Computed values

## tetragonal Nb-Au compound NbAu in P4/mmm
DFT (LDA) results
E_form: -0.16 eV per atom

## FrBa2Cr2F11 in I4/mmm
r2SCAN+U results
E_form: -3.55 eV per atom

## MnAm6Si2S14 in P3
DFT-r2SCAN results
E_form: -1.63 eV per atom

## ZrWS5 in Pmn21
r2SCAN+rVV10 results
E_form: -1.16 eV per atom

## TiW2 in I4/mmm
DFT-r2SCAN results
E_form: -0.03 eV per atom

## monoclinic Pb4Cu2Se4S in Cm, no spin
DFT-r2SCAN results
E_form: -0.50 eV per atom

## tetragonal Sr2GeMoO6 in P4/mmm
r2SCAN+rVV10 results
E_form: -2.60 eV per atom

## rhombohedral GaAlSb2 (gallium aluminum antimonide) in R3m
HSEsol results
E_form: -0.24 eV per atom